Crystal	Space group	Method	Result
Pd3PtP2Te6	P-3m1	DFT (PBEsol)	unit cell volume 266.7 Å³; number of atoms in the cell 12
TaMoGeSi₃	Amm2, no. 38	DFT (PBEsol)	unit cell volume (12 atoms) 170.7 Å³; volume per atom 14.23 Å³